Calculated properties

PET-OMAD-S (machine-learned potential) predicts that L12 Ag3In (external pressure of 5 GPa) has a K_0 of 125 GPa.
SevenNet-l3i5 (machine-learned potential) predicts that neutral Vac_O (site 4 of 6) in gallium aluminum oxide (Ga3AlO6) [Cm] (supercell size: 30 atoms, reference: pure elements) has a defect formation enthalpy ΔH_f of 5.14 eV.
HSE06 predicts that ScBe2CN [P3m1] has a calculated minimum direct band gap of 2.65 eV.
PBEsol+DMFT at 600 K with a fixed double counting predicts that L10 CoPt (double counting: fixed, kelvin: 600) has a magnetic-ion contribution to the states at the poorer edge of the DMFT gap (0 if there is no gap or a wide band sets it) of 0.0 % and a mean persistent Co moment (DMFT) of 1.4 μB.
r2SCAN gives Th2FeSi3 [P6/mmm] a negative of the ratio of the real to the imaginary part of the permittivity at 633 nm of 0.00, a reflectivity R(λ = 633 nm) of 55 % and a second-largest principal plasma energy ħω_p as a fraction of the largest of 0.96.
r2SCAN+rVV10 with independent particles and HSE06's gap, at long wavelengths gives ThBr2Cl2 [C2/m] a long-wavelength birefringence in the independent-particle approximation of 0.089 and an index of refraction n(λ → ∞) at the independent-particle level of 1.88.
r2SCAN predicts that potassium tantalate (KTaO3) [R-3] has a magnetic moment per atom of 0.00 Bohr magnetons per atom.
PBE gives ZnMn2F6 [C2/m] a largest atomic magnetic moment of 4.19 μB, a net magnetization of 0.50 T and an energetic preference for ferromagnetism over the lowest-lying alternative ordering of -27 meV per magnetic atom.
r2SCAN predicts that La6CdIn intermetallic [Fm-3m] has a magnetic moment per atom of 0.00 Bohr magnetons per atom.
r2SCAN+rVV10 predicts that scandium titanium platinum nitride (ScTi2PtN) [I4/mcm] has a solar-weighted absorptance of a planar surface of 47 %, a negative of the ratio of the real to the imaginary part of the permittivity at 633 nm of 0.00 and a reflectivity R(λ = 633 nm) of 58 %.
r2SCAN predicts that chalcopyrite AgFeSe2 has a ρ of 5.56 g/cm³ and a cohesive energy of the solid of 3.47 eV per atom.
r2SCAN predicts that lithium telluride (LiTe) [P42/mcm] has a mean atomic volume of 27.6 Å^3/atom.